Calculated properties

r2SCAN+U predicts that Cr2TiO4 (I41/amd) has an electron effective mass for density of states calculations of 1.9 m₀, a N$_c$ at 300 K of 6.5e+19 per cm³, a gap to the next-higher conduction band in the same spin channel of 0.08 eV, a m$_h$ of 4.2 m₀, a m$_h$* (DOS) of 4.6 m₀ and a N$_V$ (300 K) of 2.5e+20 per cm³. r2SCAN+rVV10 gives C14H18N4O4S2 (P-1) an electron effective mass for density of states calculations of 8.0 m₀, a N$_c$ at 300 K of 5.6e+20 per cm³, an energy of the next conduction band above the lowest one of 0.65 eV, a m$_h$ of 26 m₀, a m$_h$* (DOS) of 14 m₀ and a N$_V$ (300 K) of 1.3e+21 per cm³. r2SCAN+rVV10 gives monoclinic LiCsSiP$_2$ (C2/m, no. 12) an electron effective mass for density of states calculations of 1.4 m₀, a N$_c$ at 300 K of 3.9e+19 per cm³, an energy of the next conduction band above the lowest one of 0.50 eV, a m$_h$ of 0.71 m₀, a m$_h$* (DOS) of 1.8 m₀ and a N$_V$ (300 K) of 6.3e+19 per cm³. r²SCAN predicts that Na3Ag2HP4O14 (P-1) has an electron effective mass for density of states calculations of 14 m₀, a N$_c$ at 300 K of 1.3e+21 per cm³, a gap to the next-higher conduction band in the same spin channel of 0.00 eV, a m$_h$ of 25 m₀, a m$_h$* (DOS) of 17 m₀ and a N$_V$ (300 K) of 1.7e+21 per cm³. r2SCAN+rVV10 gives P-copper tungsten sulfide an electron effective mass for density of states calculations of 1.7 m₀, a N$_c$ at 300 K of 5.7e+19 per cm³, an energy of the next conduction band above the lowest one of 0.51 eV, a m$_h$ of 1.2 m₀, a m$_h$* (DOS) of 2.2 m₀ and a N$_V$ (300 K) of 8e+19 per cm³. r²SCAN predicts that rhombohedral ZnMg$_3$O$_4$ (R-3m, no. 166) has an electron effective mass for density of states calculations of 0.37 m₀, a N$_c$ at 300 K of 5.7e+18 per cm³, an energy of the next conduction band above the lowest one of 2.44 eV, a m$_h$ of 3.1 m₀, a m$_h$* (DOS) of 5.5 m₀ and a N$_V$ (300 K) of 3.3e+20 per cm³. r²SCAN predicts that monoclinic NpK$_5$O$_5$ (C2, no. 5) has an electron effective mass for density of states calculations of 1.2 m₀, a N$_c$ at 300 K of 3.1e+19 per cm³, a gap to the next-higher conduction band in the same spin channel of 0.53 eV, a m$_h$ of 9.9 m₀, a m$_h$* (DOS) of 14 m₀ and a N$_V$ (300 K) of 1.4e+21 per cm³. r2SCAN+rVV10 gives monoclinic C$_{11}$H$_{18}$O$_3$ (P2$_1$, no. 4) an electron effective mass for density of states calculations of 3.4 m₀, a N$_c$ at 300 K of 1.6e+20 per cm³, an energy of the next conduction band above the lowest one of 0.28 eV, a m$_h$ of 7.0 m₀, a m$_h$* (DOS) of 5.8 m₀ and a N$_V$ (300 K) of 3.5e+20 per cm³. r2SCAN+rVV10 predicts that cubic Cd$_3$MgSe$_4$ (P-43m, no. 215) has an electron effective mass for density of states calculations of 0.14 m₀, a N$_c$ at 300 K of 1.3e+18 per cm³, an energy of the next conduction band above the lowest one of 1.92 eV, a m$_h$ of 0.89 m₀, a m$_h$* (DOS) of 2.7 m₀ and a N$_V$ (300 K) of 1.1e+20 per cm³. r2SCAN+U predicts that rhombohedral UInI$_6$ (R-3, no. 148) has an electron effective mass for density of states calculations of 2.9 m₀, a N$_c$ at 300 K of 1.2e+20 per cm³, a gap to the next-higher conduction band in the same spin channel of 0.15 eV, a m$_h$ of 13 m₀, a m$_h$* (DOS) of 13 m₀ and a N$_V$ (300 K) of 1.2e+21 per cm³. r2SCAN+rVV10 predicts that monoclinic C$_5$H$_7$N$_5$O$_2$S (P2$_1$/c, no. 14) has an electron effective mass for density of states calculations of 25 m₀, a N$_c$ at 300 K of 3.1e+21 per cm³, an energy of the next conduction band above the lowest one of 0.00 eV, a m$_h$ of 32 m₀, a m$_h$* (DOS) of 14 m₀ and a N$_V$ (300 K) of 1.3e+21 per cm³. r2SCAN+rVV10 gives orthorhombic C$_{12}$H$_{16}$N$_6$Zn (Fddd, no. 70) an electron effective mass for density of states calculations of 6.7 m₀, a N$_c$ at 300 K of 4.3e+20 per cm³, an energy of the next conduction band above the lowest one of 0.00 eV, a m$_h$ of 11 m₀, a m$_h$* (DOS) of 8.5 m₀ and a N$_V$ (300 K) of 6.3e+20 per cm³. r2SCAN+U gives triclinic CoNaHP$_2$O$_7$ (P1, no. 1) an electron effective mass for density of states calculations of 25 m₀, a N$_c$ at 300 K of 3.1e+21 per cm³, a gap to the next-higher conduction band in the same spin channel of 0.05 eV, a m$_h$ of 36 m₀, a m$_h$* (DOS) of 12 m₀ and a N$_V$ (300 K) of 1e+21 per cm³. r²SCAN predicts that monoclinic ScBi$_2$Na$_3$S$_6$ (C2/m, no. 12) has an electron effective mass for density of states calculations of 1.3 m₀, a N$_c$ at 300 K of 3.8e+19 per cm³, an energy of the next conduction band above the lowest one of 0.53 eV, a m$_h$ of 0.58 m₀, a m$_h$* (DOS) of 1.1 m₀ and a N$_V$ (300 K) of 2.8e+19 per cm³. r²SCAN predicts that Rb2K2OsO4 (C2/m) has an electron effective mass for density of states calculations of 6.7 m₀, a N$_c$ at 300 K of 4.4e+20 per cm³, a gap to the next-higher conduction band in the same spin channel of 0.56 eV, a m$_h$ of 41 m₀, a m$_h$* (DOS) of 18 m₀ and a N$_V$ (300 K) of 1.9e+21 per cm³. r²SCAN gives rhombohedral GdKO$_2$ (R-3m, no. 166) an electron effective mass for density of states calculations of 1.5 m₀, a N$_c$ at 300 K of 4.6e+19 per cm³, a gap to the next-higher conduction band in the same spin channel of 0.52 eV, a m$_h$ of 3.7 m₀, a m$_h$* (DOS) of 8.7 m₀ and a N$_V$ (300 K) of 6.5e+20 per cm³.